Within r²SCAN+rVV10 with HSE06 band edges, BeCdTe₂ (I4̄2d, tetragonal) is found to have a Fermi-level limit for hole doping measured upward from the top of the valence band of -0.61 eV and an n-type doping limit below the CBM of 0.87 eV.